Simulation summary

Task: estimate the r2SCAN meta-GGA result for tetragonal ordered Cu3Ge0.5Si0.5 (P4/mmm).
Answer: mean Bader basin volume (Cu) 11.3 Å³, mean Bader basin volume (Ge) 14.9 Å³ and mean Bader basin volume (Si) 13.4 Å³

Task: estimate the r2SCAN+U result for monoclinic Ba2AcPuO6 (P2_1/c).
Answer: nearest neighbours (Pu–O) 2.14 Å, nearest neighbours (Ac–O) 2.47 Å and nearest neighbours (Ba–O) 2.67 Å

Q: What does r2SCAN+rVV10 shifted to the HSE06 gap give for monoclinic Rb2BaNpS4 (P2/m)?
A: The refractive index at 589 nm (at 35° from c) is 2.06, the refractive index at 589 nm (along b) is 2.27 and the refractive index at 589 nm (at 17° from a) is 2.29.

Q: What does HSE06 hybrid DFT give for monoclinic Al3Se2S (C2/m)?
A: The formation energy is -0.89 eV/atom.

Q: What does HSE06 hybrid DFT give for the complex formed by an indium-on-gallium substitution and a scandium-on-gallium substitution in gallium(III) nitride?
A: The net spin moment (charge 0) is 0 μB.

Q: What does r2SCAN meta-GGA give for tetragonal Sr2MgAu4Ga3 (P-4m2)?
A: The elastic constant (C11) is 96.5 GPa, the elastic constant (C12) is 48.6 GPa, the elastic constant (C13) is 66.8 GPa, the elastic constant (C33) is 91.2 GPa, the elastic constant (C44) is 26.3 GPa and the elastic constant (C66) is 16.5 GPa.

Task: estimate the r2SCAN meta-GGA result for hexagonal Ta2V3Si (P6_3/mmc).
Answer: mean on site force constant (Ta) 172 N/m, mean on site force constant (V) 182 N/m and mean on site force constant (Si) 161 N/m

Q: What does r2SCAN+rVV10 give for monoclinic KMgZnCl5 (C2/c)?
A: The energy above hull is 9 meV/atom, the cohesive energy is 3.33 eV/atom and the density is 2.55 g/cm³.

Q: What does r2SCAN+rVV10 give for tetragonal Hg2Cd2ZnSe5 (I-4m2)?
A: The electron density of states mass is 0.044 m_e, the effective density of conduction states at 300 K is 2.3e+17 per cm³, the distance to the next conduction band is 2.10 eV, the hole mass is 0.65 m_e, the hole density of states mass is 1.4 m_e and the effective density of valence states at 300 K is 3.9e+19 per cm³.

Task: estimate the r2SCAN meta-GGA result for orthorhombic NiCu2 (Cmcm).
Answer: reflectance (450 nm) 59 %, reflectance (550 nm) 63 %, reflectance (633 nm) 63 % and reflectance (650 nm) 64 %

Q: What does r2SCAN+D3(BJ) give for triclinic gallium(III) chloride (P-1) (at 2 GPa)?
A: The onset of strong absorption (10 per μm) is 5.210 eV, the reflectance at 589 nm is 9.788 %, the refractive index at 589 nm is 1.911, the extinction coefficient at 589 nm is 0.000, the refractive index at 193 nm is 2.264 and the extinction coefficient at 193 nm is 0.494.

Q: What does r2SCAN meta-GGA give for Y2AuZn7 (P-4m2)?
A: The mean Bader charge (Y) is 1.73 e, the mean Bader charge (Au) is -1.12 e and the mean Bader charge (Zn) is -0.33 e.

Task: estimate the harmonic phonons (r2SCAN+U+rVV10, with PBEsol+U's Born charges) result for Ba8Y4CuMo3O24 (I4/mmm).
Answer: lowest optical phonon at Γ (negative if imaginary) by r2SCAN+U -64 cm⁻¹, highest phonon at Γ without the LO shift by r2SCAN+U 847 cm⁻¹, lowest phonon among the waves that double the cell (negative if imaginary) by r2SCAN+U -60 cm⁻¹, most imaginary phonon (negative, or 0 if there is none) by r2SCAN+U -64 cm⁻¹ and top of the phonon spectrum by r2SCAN+U 847 cm⁻¹

Task: estimate the r2SCAN meta-GGA result for Sc2Ni3Ge (P63/mmc).
Answer: reflectance (450 nm) 54 %, reflectance (550 nm) 56 %, reflectance (633 nm) 56 % and reflectance (650 nm) 57 %

Task: estimate the r2SCAN meta-GGA result for orthorhombic RaGdCuS3 (Cmcm).
Answer: mean spins with what they induce (Gd) 7 μB

Experimentally, TaB2 (P6/mmm) has a formation enthalpy of -52 kcal/mol (hexagonal).
Q: What does r2SCAN0 give for AlB2-type tantalum diboride (P6/mmm)?
A: The formation energy is -0.74 eV/atom.

Task: estimate the r2SCAN+rVV10 shifted to the HSE06 gap result for triclinic C9H8Cl3NO2 (P-1).
Answer: refractive index at long wavelengths 1.77, electronic permittivity 3.15, refractive index at 589 nm 1.82, birefringence at long wavelengths 0.341, birefringence at 589 nm 0.393 and Abbe number 23

Q: What does r2SCAN shifted to the HSE06 gap give for K3NaBe2F8 (P-3m1)?
A: The refractive index at long wavelengths is 1.37, the electronic permittivity is 1.88, the refractive index at 589 nm is 1.37, the birefringence at long wavelengths is 0.005, the birefringence at 589 nm is 0.005 and the Abbe number is 130.

Task: estimate the HSE06 hybrid DFT result for cubic W2VMo (Fm-3m) (keeping the Nb2VMo lattice).
Answer: lowest optical phonon at the zone centre (negative if imaginary) 150.9 cm⁻¹

Task: estimate the r2SCAN meta-GGA result for VMo2 (Cmcm) (remark: metallic, and in good metals electrons carry most of the heat).
Answer: electronic thermal conductivity by Wiedemann Franz at 300 K 130 W/(m K), bulk over shear modulus 2.47, longitudinal sound speed 6.49 km/s, transverse sound speed 3.32 km/s, mean sound speed 3.72 km/s, Debye temperature 452 K and minimum lattice thermal conductivity 1.2 W/(m K)

Q: What does r2SCAN with HSE06 band edges give for arsenic in an interstitial position in alpha-silicon nitride (P31c) (remark: further charges may be stable)?
A: The unpaired electrons (charge +3) is 0.00, the unpaired electrons (charge +2) is 1, the unpaired electrons (charge +1) is 0.00, the unpaired electrons (charge 0) is 1, the unpaired electrons (charge -1) is 0.00 and the unpaired electrons (charge -2) is 1.

Q: What does SevenNet-0 (machine-learned potential) give for tetragonal MgPd2Ag (P4/mmm) (remark: doubtful: it relaxed to a cell whose proportions differ from the given one's by over 8%)?
A: The lowest optical phonon at the zone centre (negative if imaginary) is 94.73 cm⁻¹.

Task: estimate the r2SCAN meta-GGA result for tetragonal magnesium phosphide (P4_2/nmc) (evaluated at temperature T = 600 K).
Answer: lattice thermal conductivity 2.6 W/(m K), isotopically pure lattice thermal conductivity 2.6 W/(m K), lattice thermal conductivity in 100 nm grains 2.1 W/(m K), lattice thermal diffusivity 1.4 mm²/s, isochoric heat capacity 1.84 MJ/(m³ K) and heat capacity weighted anharmonic linewidth percent of frequency 3.8

Task: estimate the r2SCAN meta-GGA result for LaScPt2 (Amm2).
Answer: wavelength (dip in reflectance) 740 nm and reflectance (dip in reflectance) 41 %

Q: What does r2SCAN+rVV10 with HSE06 band edges give for a tellurium-on-iodine substitution in monoclinic platinum triiodide (C2/c) (8f site at (0.14, 0.1, 0.12), in equilibrium with the host's decomposition products)?
A: The formation energy with Fermi level in mid gap is 0.69 eV.

Task: estimate the r2SCAN meta-GGA result for tetragonal NiIrSn4 (P4/mmm).
Answer: permittivity at 633 nm (ε1) 2.0 and permittivity at 633 nm (ε2) 20

Q: What does r2SCAN+rVV10 give for Pb-Ga-Te-O glass (cation ratio Pb:Ga:Te = 46:40:14) (remark: a learned potential made the glass; this method failed its lab check; its conductivities tend to be low)?
A: The Allen-Feldman thermal conductivity (100 K) is 0.240 W/(m K), the Allen-Feldman thermal conductivity (150 K) is 0.300 W/(m K), the Allen-Feldman thermal conductivity (200 K) is 0.341 W/(m K), the Allen-Feldman thermal conductivity (250 K) is 0.369 W/(m K), the Allen-Feldman thermal conductivity (400 K) is 0.413 W/(m K) and the Allen-Feldman thermal conductivity (500 K) is 0.426 W/(m K).

Q: What does AM05 give for tetragonal TiFe2In (P4/mmm) (parallel magnetic moments)?
A: The calculated band gap is 0.00 eV.

Q: What does HSE06 hybrid DFT give for CsRbOsO4 (I-4)?
A: The electron effective mass is 2.91 m_e.

Q: What does r2SCAN meta-GGA give for monoclinic Nb8V2W (C2/m)?
A: The resistivity times mean free path along worst axis is 14.5 ×10⁻¹⁶ Ω m².

Q: What does DFT (PBEsol) give for HfCu2 (P6/mmm) (+2.25% biaxial strain in the (0001) plane, other dimensions held)?
A: The density of states within about 0.2 eV of the Fermi level is 0.529 states/eV per atom, the mean Fermi velocity is 4.350 10⁵ m/s and the mean in-plane stress, positive in tension is 7.364 GPa.

Task: estimate the r2SCAN meta-GGA result for Na2Mg(SeO4)2·2H2O (P-1).
Answer: mean phonon frequency (Na) 156 cm-1, mean phonon frequency (Mg) 312 cm-1, mean phonon frequency (H) 1695 cm-1, mean phonon frequency (Se) 337 cm-1 and mean phonon frequency (O) 445 cm-1